Task: estimate the r2SCAN+rVV10 result for P2S7 (P21/c, monoclinic).
Answer: C46 -0.6 GPa

Task: estimate the r2SCAN result for CrNi (P4/mmm).
Answer: C11 308 GPa, C12 28.2 GPa, C13 119 GPa, C33 300 GPa, C44 157 GPa and C66 49.6 GPa

Q: What does r2SCAN+rVV10 give for Mg2SnSe4 (Pnma)?
A: The C44 is 20.7 GPa, the C55 is 20.1 GPa and the C66 is 21.9 GPa.

Task: estimate the r2SCAN+rVV10 and r2SCAN result for KSmGeSe4 (P21, monoclinic).
Answer: C11 65.8 GPa, C12 15.0 GPa, C13 12.1 GPa, C22 62.1 GPa, C23 10.4 GPa and C33 37.0 GPa